DFT results

Calculations on FeMgMn5O12 (P1) with r2SCAN+U+rVV10 yield a vertical distance between the top and bottom atoms of a layer of 6.88 Å, a layer strain upon isolation from the bulk of 0.0 %, a bulk interlayer spacing of 9.32 Å and a shortest distance between atoms in adjacent layers of 2.91 Å.